Ta2V2CN (space group Pm, No. 6); BLYP; unit cell volume (6 atoms): 76.78 Å³; volume per atom: 12.80 Å³
CsV2P2 (space group I4/mmm, No. 139); DFT-PBE; volume of the conventional unit cell: 234.0 Å³; number of atoms in the cell: 10